Simulation summary

rhombohedral HfSiO4 (R-3m) by SevenNet-0+D3(BJ) (machine-learned potential) → unit cell volume (hexagonal axes, Z = 6) 807.8 Å³
tetragonal CaPtCuGe2 (I-4m2) by r2SCAN meta-GGA → volume of the conventional unit cell 181.3 Å³, number of atoms in the cell 10, volume per atom 18.13 Å³
Sc2CoNiZn2 (C2/m) by PET-OMat-S (machine-learned potential) → volume of the unit cell (Z = 2) 181.3 Å³, volume per atom 15.11 Å³
BaInSn3 (Cmcm) by r2SCAN meta-GGA → unit cell volume (20 atoms) 640.0 Å³
orthorhombic MgSnN2 (Pmc21) by r2SCAN meta-GGA → unit cell volume (Z = 2) 111.0 Å³
monoclinic Sc6SeS3 (P21/m) by r2SCAN meta-GGA → unit cell volume 392.6 Å³, number of formula units Z 2
trigonal ordered Cd0.75Hg0.25S0.5Te0.5 (P3m1) by HSE06 hybrid DFT → cell volume (8 atoms) 242.1 Å³, volume per atom 30.26 Å³
Mn6GaSnC2 (P4/mmm) by r2SCAN meta-GGA → cell volume 133.5 Å³, number of formula units Z 1
rhombohedral LuPo (R-3m) by r2SCAN meta-GGA → volume of the unit cell (hexagonal axes, 6 atoms) 181.1 Å³
AlIn2Ga3Sb6 (C222) by DFT (PBE) → unit cell volume (24 atoms) 622.8 Å³
triclinic KAgReBr5Cl (P1) by MACE-MPA-0 (machine-learned potential) → unit cell volume 315.6 Å³, number of formula units Z 1
cubic Ti3InN (Pm-3m) by rVV10 → unit-cell volume (Z = 1) 74.88 Å³
rhombohedral TiVSnS6 (R3) by r2SCAN+rVV10 → unit cell volume (hexagonal axes, Z = 3) 547.1 Å³, volume per atom 20.26 Å³
orthorhombic RbCuTeSe3 (P212121) by r2SCAN meta-GGA → cell volume 700.3 Å³, number of atoms in the cell 24, volume per atom 29.18 Å³
tetragonal Rh2CuSi2 (P4/mbm) by SevenNet-0 (machine-learned potential) → volume of the unit cell 135.1 Å³, number of formula units Z 2
hexagonal LaPdAs (P63/mmc) by DFT (PBEsol) → cell volume (6 atoms) 129.9 Å³